We ran HSE06 on Mg1 P2 Zn2 (space group P-3m1, no. 164) and found that its ΔHf is -0.47 eV per atom. We ran r²SCAN on B4 Ba1 La3 O12 (space group R32, no. 155) and found that its n(Ba 5p) per atom summed over filled states is 5.9, its occupied Ba 5p band centre relative to EF is -10.37 eV, its n(La 5d) per atom summed over filled states is 1.1, its occupied La 5d band centre relative to EF is -2.96 eV, its n(La 4f) per atom summed over filled states is 0.2 and its occupied La 4f band centre relative to EF is -1.80 eV. We ran HSE06 on Ag1 Te2 Zn1 (space group I-42d, no. 122) and found that its calculated E_gap is 0.00 eV. When Br6 Ce2 Li1 (space group C2/m, no. 12) is calculated with r²SCAN+rVV10, the minimum Li–Br interatomic distance is 2.50 Å and the minimum Ce–Br interatomic distance is 3.02 Å. When Fe1 Ge2 Tb1 (space group P21/m, no. 11) is calculated with r²SCAN, the terbium 5d density of states at the Fermi energy per eV per terbium atom is 0.49, the iron 3d density of states at the Fermi energy per eV per iron atom is 0.83, the germanium 4s density of states at the Fermi energy per eV per germanium atom is 0.033 and the germanium 4p density of states at the Fermi energy per eV per germanium atom is 0.21. We ran r²SCAN+rVV10 on As5 F12 In3 (space group Cc, no. 9) and found that its average volume per atom is 17.8 Å³/atom. When an isolated sheet of niobium oxydibromide (NbOBr2) (space group P-1, no. 2) (1-layer-thick film) is calculated with rev-vdW-DF2, the me* is 0.68 m0. When Se vacancy in W3MoSe8 (space group P-6m2) (site 2h at 1/3 2/3 0.44) is calculated with r²SCAN+rVV10 with HSE06 band edges, the E(0/1-) - E_VBM is 0.89 eV and the E_CBM - E(0/1-) is 0.54 eV. We ran HSE06 on interstitial N next to interstitial N in 4H-SiC (space group P63mc) and found that its net spin moment at charge 0 is 0 μB and its net spin moment at charge -2 is 0 μB. When the radium fluoride (110)/trigonal silicon nitride (10-10) interface is calculated with r²SCAN+rVV10, the W_sep is 0.91 J m-2, the shortest interatomic distance across the interface is 1.58 Å and the interface dipole potential step ΔV is -5.45 eV. When Mn1 Rh1 Ru1 Ti1 (space group F-43m, no. 216) is calculated with r²SCAN, the minimum Mn–Ru interatomic distance is 2.64 Å and the minimum Ti–Rh interatomic distance is 2.64 Å. We ran r²SCAN shifted to the HSE06 gap on Ca2 Co1 H5 (space group I4mm, no. 107) and found that its refractive index in the long-wavelength limit is 2.46, its high-frequency dielectric constant is 6.04, its n(589 nm) is 2.62, its birefringence Δn at long wavelengths is 0.394, its optical anisotropy Δn (589 nm) is 0.469 and its photon energy hν at the 1 per micron onset of direct absorption is 1.47 eV. We ran r²SCAN on Sc5TiNi6 (space group Immm) and found that its elastic stiffness constant C44 is 43.3 GPa, its elastic stiffness constant C55 is 45.3 GPa and its elastic stiffness constant C66 is 46.7 GPa. We ran r²SCAN on Co1 Cu1 S4 Sn1 (space group Imma, no. 74) and found that its rms atomic displacement of copper per Cartesian direction at 0 K is 0.049 Å, its rms atomic displacement of cobalt per Cartesian direction at 0 K is 0.038 Å, its rms atomic displacement of tin per Cartesian direction at 0 K is 0.035 Å and its rms atomic displacement of sulfur per Cartesian direction at 0 K is 0.046 Å. We ran r²SCAN on Hf1 Pd4 Sb4 Ti2 (space group I-42m, no. 121) and found that its zz component of the Hf electric-field-gradient tensor in its principal axis system is -4.95 ×10²¹ V/m², its electric field gradient asymmetry η at the hafnium nucleus is 0.00, its Hf quadrupolar coupling constant CQ (absolute value) is 403 MHz, its max. NQR freq. (Hf) is 86.4 MHz, its zz component of the Ti electric-field-gradient tensor in its principal axis system is 0.27 ×10²¹ V/m² and its electric field gradient asymmetry η at the titanium nucleus is 0.00. We ran r²SCAN on As1 Ge1 Pd2 (space group Pmc21, no. 26) and found that its elastic stiffness constant C44 is 66.4 GPa, its elastic stiffness constant C55 is 52.7 GPa and its elastic stiffness constant C66 is 24.0 GPa. When AlSnS2 (space group I4/mcm) is calculated with HSE06, the calculated Eg (with SOC) is 0.00 eV. When the c-BN (110)/thulium oxide (110) interface is calculated with r²SCAN+rVV10, the W_sep is 1.96 J m-2, the shortest interatomic distance across the interface is 1.48 Å and the interface dipole potential step ΔV is 2.98 eV. When Br6 Cl1 Pd2 (space group C2/c, no. 15) is calculated with r²SCAN+rVV10, the ΔE_hull is 87 meV/atom, the cohesive energy Ec is 2.39 eV per atom and the mass density is 4.86 g/cc. When Li8 Pb3 (space group R-3m, no. 166) is calculated with r²SCAN, the unscreened Drude plasma frequency ħω_p is 4.00 eV, the smallest principal value of unscreened ħω_p is 2.77 eV, the energy of the lowest-lying plasmon is 11.63 eV, the plasmonic quality factor −ε1/ε2 at 633 nm is 0.20, the solar absorptance at zero transmittance is 47 % and the T_vis of a 10 nm film is 48 %. When C7H7MnN7O (space group Cc, no. 9) is calculated with r²SCAN+rVV10, the n(Mn 3d) per atom summed over filled states is 5.2, the barycentre of the filled part of the Mn 3d band referenced to the valence band edge Ev is -1.97 eV, the n(C 2p) per atom summed over filled states is 2.5, the barycentre of the filled part of the C 2p band referenced to the valence band edge Ev is -6.07 eV, the n(O 2p) per atom summed over filled states is 4.6 and the barycentre of the filled part of the O 2p band referenced to the valence band edge Ev is -5.43 eV. We ran r²SCAN on Tm2 Zn17 (space group P63/mmc, no. 194) and found that its ΔHf is -0.26 eV per atom. When Al4 Mn1(001) surface (space group Cm, no. 8) (outermost layer Mn, subsurface 2 Al and, on the other side, outermost layer 2 Al, subsurface Al, 2 Al and 2 Mn) is calculated with r²SCAN, the γ_avg is 1.30 J m-2 and the mean direction-averaged surface stress (tensile positive) is 1.1 N/m. We ran r²SCAN on Ba2 Ir3 Ni1 Sn4 (space group P-4m2, no. 115) and found that its CIELAB lightness L* is 80, its a* coordinate in CIELAB color space is -3, its colour coordinate b* is 10 and its C*ab is 11.